DFT results

When Ba2S3 in I41md, no. 109 is calculated with r2SCAN+rVV10, the static bulk modulus is 38 GPa, the modulus of hydrostatic compression at a temperature of 0 K is 37 GPa, the modulus of hydrostatic compression at a temperature of 300 K is 35 GPa, the constant-pressure heat capacity at 300 K is 121.0 J/(mol K) and the specific heat c at T = 300 K is 0.326 J/g·K.
We ran r2SCAN on Ba3W2O9 in R-3c and found that its static bulk modulus is 76 GPa, its modulus of hydrostatic compression at a temperature of 0 K is 73 GPa, its modulus of hydrostatic compression at a temperature of 300 K is 66 GPa, its constant-pressure heat capacity at 300 K is 286 J/(mol K) and its specific heat c at T = 300 K is 0.309 J/g·K.
We ran r2SCAN on Ba3O5Si in I4/mcm, no. 140 and found that its static bulk modulus is 83 GPa, its modulus of hydrostatic compression at a temperature of 0 K is 81 GPa, its modulus of hydrostatic compression at a temperature of 300 K is 77 GPa, its constant-pressure heat capacity at 300 K is 187.2 J/(mol K) and its specific heat c at T = 300 K is 0.361 J/g·K.
We ran r2SCAN+rVV10 on BiF5 in I4/m, no. 87 and found that its static bulk modulus is 22 GPa, its modulus of hydrostatic compression at a temperature of 0 K is 20 GPa, its modulus of hydrostatic compression at a temperature of 300 K is 13 GPa, its constant-pressure heat capacity at 300 K is 132.0 J/(mol K) and its specific heat c at T = 300 K is 0.434 J/g·K.
When Li4(OH)3Br in P21/m is calculated with r2SCAN, the static bulk modulus is 21 GPa, the modulus of hydrostatic compression at a temperature of 0 K is 19 GPa, the modulus of hydrostatic compression at a temperature of 300 K is 17 GPa, the constant-pressure heat capacity at 300 K is 185 J/(mol K) and the specific heat c at T = 300 K is 1.17 J/g·K.